Simulation summary

1. CsInI3 (Pnma): r²SCAN+rVV10 total magnetic moment 0.00 μB/formula unit
2. BiPbPd2 (P-6m2): r2SCAN total magnetic moment 0.00 μB/formula unit
3. Ti3Sc2Ge4 (P21/c): r2SCAN total magnetic moment 1.64 μB/formula unit
4. orthorhombic AlAgO2: r²SCANh total magnetic moment 0.00 μB/formula unit
5. PtP2 (Pnnm): r2SCAN total magnetic moment 0.00 μB/formula unit
6. Li5Cu2Al2 (P-3m1): r2SCAN total magnetic moment 0.00 μB/formula unit
7. Cd4TeSe3 (Pmm2): HSE06 total magnetic moment 0.00 μB/formula unit
8. NpNaO4 (Cmmm): r2SCAN total magnetic moment 0.00 μB/formula unit
9. TiOs2Be (Fm-3m): PBEsol total magnetic moment 0.00 μB/formula unit
10. GaPbMn6C2 (P4/mmm): revPBE (remark: another spin order may be lower) total magnetic moment 9.06 μB/formula unit
11. Bi8Ni6Sc6Y3CaK3Se3 (P3m1): r²SCAN+rVV10 (remark: the magnetic order is undecided) total magnetic moment 0.61 μB/formula unit
12. Tl3Sb (I4/mmm): r2SCAN total magnetic moment 0.00 μB/formula unit
13. Sc6PtCl10 (P-1): r2SCAN total magnetic moment 0.00 μB/formula unit
14. Ag3Cs3As2 (R-3m): r²SCAN+rVV10 total magnetic moment 0.00 μB/formula unit
15. BaSiC3 (R-3m): r2SCAN total magnetic moment 0.00 μB/formula unit
16. VSnS4 (R3m): rVV10 (remark: another spin order may be lower) total magnetic moment 1.02 μB/formula unit